Br9 Cs3 Er2 in R3̄c was studied in r2SCAN+rVV10, where its elastic constant (C11) equals 32.1 GPa, its elastic constant (C12) equals 11.1 GPa, its elastic constant (C13) equals 8.4 GPa, its elastic constant (C33) equals 28.3 GPa, its elastic constant (C44) equals 5.6 GPa and its elastic constant (C14) equals 0.1 GPa.
Within r2SCAN+rVV10, C12H12Cu3N8 in P-1 is found to have an elastic constant (C45) of 12.4 GPa, an elastic constant (C46) of 3.7 GPa and an elastic constant (C56) of 5.7 GPa.
C1 Ca1 Ni4 in P6/mmm was studied in r2SCAN, where its elastic constant (C11) equals 214 GPa, its elastic constant (C12) equals 117 GPa, its elastic constant (C13) equals 90.5 GPa, its elastic constant (C33) equals 319 GPa and its elastic constant (C44) equals 60.6 GPa.
C1 Hf4 S5 in C2/m was studied in r2SCAN, where its elastic constant (C46) equals -9.1 GPa.
Within r2SCAN+rVV10, In2BiP in I-42d is found to have an elastic constant (C11) of 72.9 GPa, an elastic constant (C12) of 40.0 GPa, an elastic constant (C13) of 41.5 GPa, an elastic constant (C33) of 70.4 GPa, an elastic constant (C44) of 32.9 GPa and an elastic constant (C66) of 30.3 GPa.
Within r2SCAN+rVV10, C8H23AgN2O5 in P-1 is found to have an elastic constant (C24) of -1.7 GPa, an elastic constant (C25) of 2.2 GPa, an elastic constant (C26) of -0.1 GPa, an elastic constant (C34) of -2.5 GPa, an elastic constant (C35) of 5.8 GPa and an elastic constant (C36) of 0.3 GPa.
Ba2ZnGa3 in Cm was studied in r2SCAN, where its elastic constant (C46) equals -3.0 GPa.
Ag4 Cd1 S7 Si2 in Cc was studied in r2SCAN, where its elastic constant (C44) equals 14.2 GPa, its elastic constant (C55) equals 19.0 GPa, its elastic constant (C66) equals 13.6 GPa, its elastic constant (C15) equals 5.3 GPa, its elastic constant (C25) equals -2.5 GPa and its elastic constant (C35) equals 6.9 GPa.
Au2 Ba1 P4 in Fddd was studied in r2SCAN, where its elastic constant (C44) equals 4.6 GPa, its elastic constant (C55) equals 10.4 GPa and its elastic constant (C66) equals 55.1 GPa.
Mn1 P1 Ta1 in Pnma was studied in r2SCAN, where its elastic constant (C44) equals 150 GPa, its elastic constant (C55) equals 118 GPa and its elastic constant (C66) equals 174 GPa.
Within r2SCAN, BaMgAgGa2 in Imm2 is found to have an elastic constant (C11) of 88.1 GPa, an elastic constant (C12) of 16.9 GPa, an elastic constant (C13) of 36.9 GPa, an elastic constant (C22) of 93.5 GPa, an elastic constant (C23) of 34.6 GPa and an elastic constant (C33) of 72.0 GPa.
Cd4 Te5 Zn1 in R3m was studied in r2SCAN+rVV10 and r2SCAN, where its elastic constant (C11) equals 66.3 GPa, its elastic constant (C12) equals 32.8 GPa, its elastic constant (C13) equals 30.2 GPa, its elastic constant (C33) equals 74.9 GPa, its elastic constant (C44) equals 12.7 GPa and its elastic constant (C14) equals -5.5 GPa.